Computed values

| crystal | space group | theory | remark | r33 [pm/V] | r11 [pm/V] | r22 [pm/V] | r12 [pm/V] | r43 [pm/V] | r61 [pm/V] |
|---|---|---|---|---|---|---|---|---|---|
| Ga2BaSiSe6 | No. 1 | r²SCAN and r²SCAN+rVV10 | signs depend on the cell's orientation | -3.32 | -3.18 | -2.39 | -2.28 | 2.06 | -1.98 |